First-principles data

Within DFT-PBEsol, BiTiF6 (R-3) is found to have a unit cell volume (hexagonal axes, 24 atoms) of 395.4 Å³ and a volume per atom of 16.47 Å³.

K2NiF4-type Ca$_2$GeO$_4$ was studied in DFT-PBEsol (remark: doubtful: it relaxed to a cell whose proportions differ from the given one's by over 8%), where its unit cell volume equals 162.8 Å³ and its number of atoms in the cell equals 14.